- PtGeSe(010) [Pca2_1]/SrO(100) [Fm-3m]: r²SCAN+rVV10 work of separation W_sep 0.43 J m-2, shortest interfacial contact distance 3.34 angstrom, interface dipole barrier 1.06 eV
- RhSi(110) [P2_13]/AlGaAs2(112) [P-4m2] [zincblende (110)]: r²SCAN+rVV10 (remark: this method failed a lab check: work of separation) work of separation W_sep 1.31 J m-2
- La2TiO5(100) [Pnma]/CuInSe2(110) [I-42d]: r²SCAN+rVV10 work of separation W_sep 1.26 J m-2, shortest interfacial contact distance 1.96 angstrom, interface dipole barrier -0.967 eV
- Ta(110)–rock salt-type CaO(001) interface: r²SCAN+rVV10 (remark: this method failed a lab check: a work of adhesion's change between two substrates) work of separation W_sep 1.27 J m-2, interfacial work of adhesion (bounded above by 2γ of the metal) 1.27 J m-2, Young's contact angle 124 °
- YbHg(110) [Pm-3m]/TiC(100) [Fm-3m]: r²SCAN+rVV10 work of separation W_sep 2.00 J m-2, shortest interfacial contact distance 2.37 angstrom, work function of YbHg minus that of TiC -1.18 eV
- Au(001)–CuAl2-type Ta2Si(101) interface: r²SCAN+rVV10 work of separation W_sep 3.44 J m-2, interfacial work of adhesion (bounded above by 2γ of the metal) 2.79 J m-2, Young's contact angle 0 °, interfacial separation 1.67 angstrom
- CuRhO2(01-12) [R-3m]/PdSe2(001) [Pbca]: r²SCAN+rVV10 work of separation W_sep 1.25 J m-2, shortest interfacial contact distance 2.36 angstrom, interface dipole barrier 0.322 eV
- ScSb(100) [Fm-3m]/BeSe(100) [F-43m]: r²SCAN+rVV10 (remark: this method failed a lab check: work of separation) work of separation W_sep 0.572 J m-2